Computed values

Task: estimate the GGA-PBEsol result for Sr$_{2}$MgO$_{2}$ClBr [I4mm].
Answer: Θ$_{D}$ (elastic) 347.7 K

Q: What does GGA-PBEsol give for Rh$_{3}$Pt$_{3}$Au$_{2}$Zn$_{4}$ [I4/mmm] (-2.4% axial strain in the [001] direction)?
A: The lowest Γ-point phonon frequency excluding acoustic modes (imaginary reported as negative) is 69.87 cm^-1.

Q: What does r²SCAN give for LaNi3Cu2 [Cmmm]?
A: The DOS at E$_{F}$ is 0.50 per eV per atom.

Task: estimate the r²SCAN result for BiNbO$_{4}$ [C2/c].
Answer: electron–LO-phonon coupling constant α$_{e}$ 3.03, electron-polaron binding energy E$_{b}$ 187 meV, Fröhlich coupling constant α for holes 2.28, hole-polaron binding energy E$_{b}$ 140 meV, hole effective mass including the polaron correction 1.4 m_e and mean LO phonon frequency ω$_{LO}$ 60 meV